With r²SCAN, we obtain for the (010) surface of Hf5ZrN5 in C2/m (remark: on (010), with the saddle 0.59 eV below the gas) an E_a(H₂O(g) dissociative adsorption, r2SCAN) of 0.00 eV.

Calculations on the (131) surface of Zr6N5 in C2/m with r²SCAN (remark: on (131), with the saddle 0.53 eV below the gas) yield an E_a(H₂O(g) dissociative adsorption, r2SCAN) of 0.00 eV.